First-principles data

Calculations on NbHf$_4$N$_4$ (I4/m, tetragonal) with HSE06 yield a unit cell volume (Z = 2) of 225.0 Å³.
Calculations on coloradoite (mercury telluride) with r²SCAN yield a volume of the conventional unit cell (Z = 4) of 284.1 Å³.